{"formula": "LiGaC", "sg": "F-43m", "xc": "r²SCAN", "unit cell volume (12 atoms) [Å³]": 121.2}
{"formula": "Li2CaBr4 (lithium calcium bromide)", "sg": "C2/m", "xc": "PET-OMat-S (machine-learned potential)", "unit cell volume (14 atoms) [Å³]": 421.5}
{"formula": "cesium silver indium bromide", "sg": "P4/mmm", "xc": "SevenNet-l3i5 (machine-learned potential)", "volume of the conventional unit cell (Z = 1) [Å³]": 361.3}
{"formula": "La-Cu-Ga compound La2Cu3Ga6", "sg": "P-62m", "xc": "PBEsol", "cell volume V (11 atoms) [Å³]": 203.4}
{"formula": "KYSnS4 (potassium yttrium tin sulfide)", "sg": "P2_1", "xc": "HSEsol", "conventional cell volume (Z = 2) [Å³]": 373.2}
{"formula": "LiLuO2 (lithium lutetium oxide)", "sg": "R-3m", "xc": "HSE06", "cell volume V (hexagonal axes) [Å³]": 139.1, "number of formula units Z": 3}
{"formula": "PtPd3Te2Se6", "sg": "P1", "xc": "r2SCAN+D3(BJ)", "unit-cell volume [Å³]": 252.2, "number of formula units Z": 1}
{"formula": "Al-Pb compound AlPb3", "sg": "Pm-3m", "xc": "r2SCAN+rVV10", "unit cell volume [Å³]": 112.7, "number of formula units Z": 1}
{"formula": "ScAgP2Se6", "sg": "P-31c", "xc": "r2SCAN+D3(BJ)", "volume of the unit cell [Å³]": 483.5, "number of atoms in the cell": 20}
{"formula": "Ru-Ni-Cu compound RuNi2Cu2", "sg": "R-3m", "xc": "MACE-MPA-0 (machine-learned potential)", "conventional cell volume (hexagonal axes) [Å³]": 181.7, "number of atoms in the cell": 15}
{"formula": "Sr-Ca-Hg compound Sr2Ca2Hg", "sg": "I4/mmm", "xc": "r²SCAN", "unit-cell volume [Å³]": 408.2, "number of atoms in the cell": 10, "volume per atom [Å³]": 40.82}
{"formula": "CaRe3(OH)3S4·3H2O", "sg": "P-3", "xc": "r2SCAN+rVV10", "unit cell volume [Å³]": 550.6, "number of atoms in the cell": 46}